Computed values

Compound  Space group  Theory  Result
Ra2LaAsO6  Fm-3m  optB88-vdW  cell volume (Z = 4) 622.7 Å³
TlAg2(CN)3  No. 8  r2SCAN meta-GGA  volume of the unit cell 361.8 Å³; number of formula units Z 2
Rb2HgPtF6  No. 225  r2SCAN meta-GGA  unit-cell volume 821.2 Å³; number of atoms in the cell 40
FeGaCl6  No. 8  r2SCAN+U+rVV10  unit cell volume (16 atoms) 455.8 Å³
211 MAX phase Ta2AlC  -  r2SCAN+rVV10  volume of the conventional unit cell (Z = 2) 113.4 Å³; volume per atom 14.17 Å³
matlockite-type lead fluoroiodide  -  vdW-DF-cx  cell volume V (6 atoms) 155.7 Å³; volume per atom 25.95 Å³
HfNbO4  No. 166  r2SCAN meta-GGA  volume of the unit cell (hexagonal axes) 189.7 Å³; number of formula units Z 3
Cs2HfTiBr6  No. 164  PET-OMat-S (machine-learned potential)  cell volume 340.2 Å³; number of formula units Z 1
YCuAsP  No. 129  r2SCAN meta-GGA  unit cell volume 142.1 Å³; number of formula units Z 2
CuZr2  No. 139  r2SCAN meta-GGA  unit cell volume (Z = 2) 115.9 Å³; volume per atom 19.31 Å³
MgCdCu4Si2Se8  No. 6  DFT (PBEsol)  cell volume (16 atoms) 349.1 Å³; volume per atom 21.82 Å³
BaCaRh4P4  No. 123  r2SCAN meta-GGA  cell volume V 177.4 Å³; number of formula units Z 1; volume per atom 17.74 Å³
ZrPt2  No. 71  r2SCAN+SOC  unit-cell volume (Z = 2) 104.6 Å³
Ra8Sb4O17  No. 8  r2SCAN meta-GGA  unit cell volume (58 atoms) 1062 Å³; volume per atom 18.31 Å³
In2PSb  No. 160  DFT (PBE)  unit cell volume (hexagonal axes) 376.3 Å³; number of atoms in the cell 12
HfZr3O8  No. 21  DFT (PBEsol)  unit cell volume 338.5 Å³; number of formula units Z 2